Computed values

According to r2SCAN, Co3FeB4 [Pm, No. 6] has an elongation of the equilibrium crystal habit of 1.08, a flatness of the equilibrium crystal shape of 1.11, a proportion of the equilibrium particle surface occupied by the dominant facet type of 34 %, an area-weighted mean surface energy from the Wulff construction of 2.485 J m⁻², a nanoparticle formation energy (size 5 nm) of -0.100 eV/atom and an ECS sphericity of 0.92.

At the r2SCAN level, Ni4Y3P4 (121) [Immm, No. 71] shows a non-dissociative NH3 adsorption energy with the r2SCAN functional of -1.04 eV.

At the r2SCAN level, the (111) surface of Gd3Y13O24 [P1] shows a surface energy γ of 1.07 J m⁻².

At the r2SCAN+U+rVV10 level, CrCsI3 [Pbcn, No. 60] shows an atomic volume of 39.1 Å³/atom.

According to r2SCAN, AlPd2Sc2 [Immm, No. 71] has a second-order elastic constant C11 of 184 GPa, a second-order elastic constant C12 of 84.8 GPa, a second-order elastic constant C13 of 96.2 GPa, a second-order elastic constant C22 of 238 GPa, a second-order elastic constant C23 of 62.4 GPa and a second-order elastic constant C33 of 154 GPa.

According to HISS+SOC, Ga3In2P2Sb3 [R3m, No. 160] has a theoretical direct band gap of 0.154 eV.

According to PET-OMat, harmonic, on a structure that the potential relaxed and DFT didn't, Nb2Sr3CS4 [C2/c, No. 15] has a lowest Γ-point optical phonon frequency from a machine-learned potential (negative if imaginary) of 5 cm⁻¹, a maximum phonon frequency at Γ from a machine-learned interatomic potential (no NAC) of 603 cm⁻¹, a MLIP-predicted frequency of the softest cell-doubling mode (negative for an unstable mode) of 3 cm⁻¹, a most negative phonon frequency (MLIP, 0 if no imaginary modes) of 0 cm⁻¹, a phonon ω_max (MLIP) of 680 cm⁻¹ and a ⟨ω_ph⟩ (ML potential) of 209 cm⁻¹.

As measured, GeSe (Pnma) has a density of 5.6 g/cm³ (orthorhombic, 298 K) and a cohesive energy of 642 kJ/mol (heats of formation). At the r2SCAN+rVV10 level, α-GeSe [Pnma] shows a mass density of 5.37 g cm⁻³, a ΔE vs. competing phases of 25 meV/atom and an E_coh per atom of 3.60 eV/atom.

At the r2SCAN level, Ga10Ba3GeO20 [C2/m, No. 12] shows a conduction-band density-of-states effective mass of 0.33 m₀, an electron effective density of states (Nc) at room temperature of 4.8e+18 per cm³, a spacing of the two lowest CBs of 2.01 eV, an effective mass of a hole (m*_h) of 5.1 m₀, a m_dh* of 7.7 m₀ and a valence-band effective DOS at room temperature of 5.4e+20 per cm³.

At the r2SCAN level, Ta3ZrLaO11 [C2, No. 5] shows a number of 5d electrons per tantalum atom in filled states of 2.3, a centre of gravity of the occupied Ta 5d states with respect to the top of the valence band of -3.81 eV, a number of 2p electrons per oxygen atom in filled states of 4.9 and a centre of gravity of the occupied O 2p states with respect to the top of the valence band of -2.38 eV.

According to r2SCAN+rVV10, La6CAs2 [P21/c] has a centre of gravity of the occupied As 4s states with respect to the Fermi energy of -10.62 eV, a number of 4p electrons per arsenic atom in filled states of 3.7 and a centre of gravity of the occupied As 4p states with respect to the Fermi energy of -2.78 eV.

According to r2SCAN, RhAcF7 [P21, No. 4] has a number of 4d electrons per rhodium atom in filled states of 6.6, a centre of gravity of the occupied Rh 4d states with respect to the top of the valence band of -3.30 eV, a number of 6d electrons per actinium atom in filled states of 0.8, a centre of gravity of the occupied Ac 6d states with respect to the top of the valence band of -4.03 eV, a number of 5f electrons per actinium atom in filled states of 0.3 and a centre of gravity of the occupied Ac 5f states with respect to the top of the valence band of -3.49 eV.

According to DD-RSH-CAM, Mg on Zn's site in MgCd2ZnO4 [Imma] (remark: further charges may be stable) has a (2+/0) charge transition level above the VBM of 0.27 eV and a (2+/0) charge transition level below the CBM of 2.63 eV.

According to r2SCAN+rVV10, PSe [P21/c, No. 14] has a hydrostatic pressure coefficient of the energy gap of -161 meV/GPa, a theoretical derivative of the band gap with respect to ln V of 1.94 eV, a theoretical direct band gap deformation potential ∂E_g,dir/∂ln V of 1.85 eV and a K of 12.0 GPa.

According to PBEsol, a (11-20)-oriented film of Ni2TiHf (~8 Å thick, indexed on the ordered crystal's axes) has a lattice parameter a of 4.627 Å, a b lattice parameter of 7.178 Å, a mean nearest-neighbour distance of 2.447 Å and a thickness between the outermost atoms of 6.235 Å.

At the HSE06 level, Cu2PrLaO2S2 [P4mm, No. 99] (remark: 4f levels left out) shows a theoretical VBM–CBM gap of 2.91 eV.

According to SevenNet-l3i5 (machine-learned potential), Na5H4F [C2/m, No. 12] has a lowest q = 0 optical phonon frequency ν_opt (minus sign if imaginary) of 102.7 cm⁻¹.

At the r2SCAN level, the (010) surface of TaNbCo2 [P21/m] (5.9 Å film) shows a work function of 4.42 eV.

At the r2SCAN level, CsSr2NpO5 [Immm] shows a m_h* along b of 30 m₀.

Experiment gives ZrS2 (P-3m1) a band gap of 1.68 eV (n-type). At the r2SCAN+rVV10 with independent particles and G0W0's gap, where absorption reaches 1 per μm level, 1T-ZrS2 [P-3m1, No. 164] (geometry optimized at the r²SCAN+rVV10 level) (remark: by direct transitions alone, 0.79 eV above the indirect gap) shows a theoretical E_g (optical) of 2.72 eV.

According to r2SCAN, Pt3RhSb8 [R-3, No. 148] has a 450 nm reflectance of 58 %, a 550 nm reflectance of 57 %, a 633 nm reflectance of 55 % and a 650 nm reflectance of 55 %.

At the strained cells' levels (r2SCAN, without spin-orbit coupling) level, CaBi2O4 [C2/m] shows a conduction-band deformation potential of 0.8 eV.

According to HSE06, ZnNaK2F6 [I4/m, No. 87] has a near-Fermi-level density of states (DOS, window half-width ≈ 0.2 eV) of 0.623 states/eV per atom.

According to HSE06, AlZnAsTe [Pmn21, No. 31] has a theoretical lowest direct bandgap of 2.07 eV and a theoretical E_g (with SOC) of 1.89 eV.

According to r2SCAN, AlRuMnHf [F-43m, No. 216] has a density of states at the Fermi level with spin-orbit coupling of 0.56 per eV per atom and a cohesive energy including spin-orbit coupling of 5.27 eV/atom.

According to PBEsol+DMFT at 600 K with no U on the anions, Ni5O6 [C2/m, No. 12] (double counting: following, bands: pbesol, kelvin: 600) has a magnetic-ion contribution to the states at the poorer edge of the DMFT gap (0 if there is no gap or a wide band sets it) of 0.00 %.

At the r2SCAN level, the (111) surface of thiospinel CuTi2S4 [Fd-3m] (ending in half a plane of Ti over Cu) shows a directionally averaged tensile surface stress of -0.9 N/m.

At the r2SCAN+rVV10 level, Rb2TeSe2 [Cmc21, No. 36] (at T = 300 K) shows a lattice contribution to the thermal conductivity parallel to a of 0.74 W/m·K, a κ_ph ∥ b of 0.49 W/m·K and a lattice part of the thermal conductivity along c of 0.72 W/m·K.

At the r2SCAN level, NiC4N6 [P42/mnm, No. 136] shows an energy separation between the spin-up and spin-down valence band maxima of 0.46 eV and an opposite-spin CBM relative to the overall CBM of 2.30 eV.

At the rev-vdW-DF2 level, Nb2ZrTe6 [C2/m, No. 12] shows a magnetization M of 0.00 μB/atom.

At the r2SCAN level, Pd2LiK3O6 [C2/m, No. 12] shows a m_h at 4° to [100] of 1.6 m₀, a m_h* along b of 1.8 m₀ and an effective mass of holes at 4° to the ab-plane normal of 7.7 m₀.

According to r2SCAN, Ta6Ba3Si4O26 [P-62m, No. 189] has a largest linear electro-optic coefficient of 0.61 pm/V, a (n³r)_max of 4.25 pm/V and a max. EO figure of merit n³r/ε_r (ε_r parallel to the field) of 0.21 pm/V.